r2SCAN+rVV10 gives monolayer GaTe/AuIn2(111) a Wad (unrelaxed) of 0.345 J/m², a vertical separation dz at the interface of 3.031 angstrom, a WF of the contact of 4.223 eV and a change in vacuum level upon adsorption of the 2D material of -0.132 eV.

r2SCAN+rVV10 gives monolayer antimonene/Cu(100) a Wad (unrelaxed) of 1.27 J/m², a vertical separation dz at the interface of 2.32 angstrom, a WF of the contact of 4.67 eV and a change in vacuum level upon adsorption of the 2D material of -0.403 eV.

r2SCAN+rVV10 predicts that monolayer GeSe on Cu(110) (remark: the sheet didn't stay whole) has a Wad (unrelaxed) of 1.901 J/m², a vertical separation dz at the interface of 2.013 angstrom and a WF of the contact of 4.496 eV.

r2SCAN+rVV10 gives monolayer GaS/Pb(111) a Wad (unrelaxed) of 0.291 J/m², a vertical separation dz at the interface of 3.41 angstrom, a WF of the contact of 3.89 eV and a change in vacuum level upon adsorption of the 2D material of 0.149 eV.

r2SCAN+rVV10 gives monolayer WSe2/HfN(100) a Wad (unrelaxed) of 1.13 J/m², a vertical separation dz at the interface of 2.95 angstrom, a WF of the contact of 2.28 eV and a change in vacuum level upon adsorption of the 2D material of 1.76 eV.

r2SCAN+rVV10 predicts that monolayer WSe2/WSi2(110) has a Wad (unrelaxed) of 0.652 J/m², a vertical separation dz at the interface of 2.92 angstrom, a WF of the contact of 4.32 eV and a change in vacuum level upon adsorption of the 2D material of -0.194 eV.

r2SCAN+rVV10 predicts that monolayer TiS3 on Os(0001) (remark: the sheet didn't stay whole) has a Wad (unrelaxed) of 3.17 J/m², a vertical separation dz at the interface of 2.15 angstrom, a WF of the contact of 5.42 eV and a change in vacuum level upon adsorption of the 2D material of -0.521 eV.

r2SCAN+rVV10 predicts that monolayer ZrSe3 on NbS2 has a Wad (unrelaxed) of 0.297 J/m², a vertical separation dz at the interface of 3.35 angstrom, a WF of the contact of 6.24 eV and a change in vacuum level upon adsorption of the 2D material of -0.620 eV.

r2SCAN+rVV10 predicts that monolayer MoSi2N4/In(001) has a Wad (unrelaxed) of 0.294 J/m², a vertical separation dz at the interface of 3.54 angstrom, a WF of the contact of 4.05 eV and a change in vacuum level upon adsorption of the 2D material of -0.290 eV.

r2SCAN+rVV10 predicts that monolayer GaTe/Sn(100) has a Wad (unrelaxed) of 0.320 J/m², a vertical separation dz at the interface of 3.57 angstrom, a WF of the contact of 4.21 eV and a change in vacuum level upon adsorption of the 2D material of -0.0537 eV.

r2SCAN+rVV10 predicts that monolayer MoSi2N4/Cu(100) has a Wad (unrelaxed) of 0.501 J/m², a vertical separation dz at the interface of 2.845 angstrom, a WF of the contact of 4.601 eV and a change in vacuum level upon adsorption of the 2D material of -0.989 eV.

r2SCAN+rVV10 gives monolayer PdS2/Au(100) a Wad (unrelaxed) of 0.795 J/m², a vertical separation dz at the interface of 2.44 angstrom, a WF of the contact of 5.168 eV and a change in vacuum level upon adsorption of the 2D material of -0.528 eV.